Simulation summary

GeIn2STe3 (R3m, #160) was studied in rev-vdW-DF2, where its cell volume (hexagonal axes, 21 atoms) equals 583.6 Å³ and its volume per atom equals 27.79 Å³.

SrCa3 (Pm-3m) was studied in PET-OMAD-S (machine-learned potential), where its cell volume V (4 atoms) equals 172.6 Å³ and its volume per atom equals 43.14 Å³.

Al3Ni5 (Cmmm, #65) was studied in MACE-MPA-0 (machine-learned potential), where its unit cell volume (16 atoms) equals 186.5 Å³.

Within r²SCAN+rVV10, YSnVS5 (P21/m) is found to have a unit cell volume (32 atoms) of 684.2 Å³.

Zn6Te5O (I222) was studied in DFT-PBEsol, where its unit-cell volume equals 538.2 Å³ and its number of formula units Z equals 2.

Within r²SCAN+D3, zinc-blende CdTe (F-43m) is found to have a unit cell volume (Z = 4) of 277.3 Å³.

CoNa5F8 (Cmmm, #65) was studied in r²SCAN+U, where its volume of the conventional unit cell equals 389.5 Å³ and its number of atoms in the cell equals 28.

Within DFT-HSE06, alpha-bismuth ferrite is found to have a conventional cell volume (hexagonal axes, Z = 6) of 376.6 Å³ and a volume per atom of 12.55 Å³.

VRbN2 (I-42d, #122) was studied in r²SCAN+rVV10, where its cell volume V (Z = 4) equals 268.5 Å³.

Al2GaNP2 (Imm2, #44) was studied in PBEsol+D3(BJ), where its volume of the conventional unit cell equals 198.4 Å³ and its number of formula units Z equals 2.

Within DFT (LDA), MgSc2Ir (P4/mmm) is found to have a cell volume V of 76.89 Å³, a number of atoms in the cell of 4 and a volume per atom of 19.22 Å³.

NbBiCs4Cl12 (R-3m, #166) was studied in DFT-PBE, where its unit cell volume (hexagonal axes, Z = 3) equals 2014 Å³.

Ti2PtNiSi2 (P21/m) was studied in DFT-PBEsol, where its volume of the unit cell (12 atoms) equals 164.2 Å³.

Within PBE+U, WMn6Ca4O16 (Fmm2, #42) is found to have a unit cell volume (Z = 4) of 1749 Å³ and a volume per atom of 16.19 Å³.

Within DFT-r2SCAN, Ca2Cu2NAs (P-6m2) is found to have a conventional cell volume (6 atoms) of 100.7 Å³.

zinc-blende HgSe (F-43m) was studied in DFT-PBEsol, where its unit cell volume (8 atoms) equals 231.8 Å³.